At the DFT (r2SCAN) level, RbPS3 (No. 160) shows a unit cell volume (hexagonal axes, Z = 9) of 1393 Å³.

According to PET-OMAD-S (machine-learned potential), Li3BiTe4 (No. 65) has a volume of the conventional unit cell (Z = 2) of 404.4 Å³ and a volume per atom of 25.27 Å³.

According to PBEsol+D3, LiCuAlGaSe4 (No. 82) has a unit cell volume (Z = 2) of 346.3 Å³ and a volume per atom of 21.64 Å³.

According to DFT (PBEsol), GaAlP2 (No. 156) has a conventional cell volume of 81.18 Å³ and a number of formula units Z of 1.

According to DFT (PBEsol), SrAs2O6 (No. 162) has a unit cell volume (Z = 1) of 113.1 Å³ and a volume per atom of 12.57 Å³.

According to DFT (r2SCAN), Al2Ti5N3 (R-3m) has a unit cell volume (hexagonal axes) of 370.2 Å³, a number of atoms in the cell of 30 and a volume per atom of 12.34 Å³.

According to SOGGA, Ba2YAsO6 (No. 225) has a volume of the unit cell of 540.2 Å³ and a number of formula units Z of 4.

At the rev-vdW-DF2 level, SnAt2 (No. 186) shows a conventional cell volume (Z = 2) of 258.7 Å³.

According to r2SCAN+rVV10, K2B2O3S (No. 1) has a unit cell volume of 144.0 Å³ and a number of atoms in the cell of 8.

At the DFT (PBEsol) level, ScGaN2 (No. 141) shows a volume of the unit cell of 166.5 Å³ and a number of formula units Z of 4.

At the r2SCAN+rVV10 level, Li3ScBr6 (No. 5) shows a unit cell volume (20 atoms) of 484.8 Å³ and a volume per atom of 24.24 Å³.

According to DFT (PBEsol), LuAl5 (P6/mmm) has a volume of the unit cell (Z = 1) of 110.8 Å³.

According to DFT (PBE), InGaPAs (No. 156) has a volume of the conventional unit cell of 202.9 Å³ and a number of atoms in the cell of 8.

At the DFT (r2SCAN) level, Ti8FeZn3 (No. 123) shows a volume of the unit cell of 186.7 Å³ and a number of formula units Z of 1.

According to r2SCAN+rVV10, BeTi2N3 (No. 160) has a unit cell volume (hexagonal axes) of 162.5 Å³ and a number of atoms in the cell of 18.

At the PET-MAD-S 1.6 (machine-learned potential) level, In2TiF6 (No. 12) shows a unit-cell volume (Z = 2) of 320.9 Å³.